Calculations on LiCuTiF6 (P312) with a learned potential, on slabs that it relaxed and DFT didn't yield a mean surface energy of the equilibrium shape, from slabs that a learned potential relaxed and DFT didn't of 0.29 J/m², a share of the equilibrium shape on its main form of face, from slabs that a learned potential relaxed and DFT didn't of 49 %, a flatness of the equilibrium shape, from slabs that a learned potential relaxed and DFT didn't of 1.01, an elongation of the equilibrium shape, from slabs that a learned potential relaxed and DFT didn't of 1 and a sphericity of the equilibrium shape, from slabs that a learned potential relaxed and DFT didn't of 0.93.
Calculations on TaTl3TeS3 (#160) with a learned potential, on slabs that it relaxed and DFT didn't yield a mean surface energy of the equilibrium shape, from slabs that a learned potential relaxed and DFT didn't of 0.24 J/m², a share of the equilibrium shape on its main form of face, from slabs that a learned potential relaxed and DFT didn't of 51 %, a flatness of the equilibrium shape, from slabs that a learned potential relaxed and DFT didn't of 1, an elongation of the equilibrium shape, from slabs that a learned potential relaxed and DFT didn't of 1.18 and a sphericity of the equilibrium shape, from slabs that a learned potential relaxed and DFT didn't of 0.92.
Calculations on EuKO2 (#166) with a learned potential, on slabs that it relaxed and DFT didn't yield a mean surface energy of the equilibrium shape, from slabs that a learned potential relaxed and DFT didn't of 0.67 J/m², a share of the equilibrium shape on its main form of face, from slabs that a learned potential relaxed and DFT didn't of 87 %, a flatness of the equilibrium shape, from slabs that a learned potential relaxed and DFT didn't of 1.07, an elongation of the equilibrium shape, from slabs that a learned potential relaxed and DFT didn't of 1 and a sphericity of the equilibrium shape, from slabs that a learned potential relaxed and DFT didn't of 0.84.
With a learned potential, on slabs that it relaxed and DFT didn't, we obtain for Lu4C2PI (#187) a mean surface energy of the equilibrium shape, from slabs that a learned potential relaxed and DFT didn't of 0.91 J/m², a share of the equilibrium shape on its main form of face, from slabs that a learned potential relaxed and DFT didn't of 59 %, a flatness of the equilibrium shape, from slabs that a learned potential relaxed and DFT didn't of 2.92, an elongation of the equilibrium shape, from slabs that a learned potential relaxed and DFT didn't of 1 and a sphericity of the equilibrium shape, from slabs that a learned potential relaxed and DFT didn't of 0.76.